Calculated properties

compound  method  lattice specific heat at 298 K in the harmonic approximation (r2SCAN) [J/(mol K)]  experimental value
fcc gold (Au)  r2SCAN, harmonic, at constant volume  24.6  heat capacity = 26 J/(mol K) (ordinary temperatures)